Computed values

Ra2SrHf3O9 (Fmmm, orthorhombic), start: r²SCAN by GW (G0W0@r2SCAN) => computed energy band gap 5.83 eV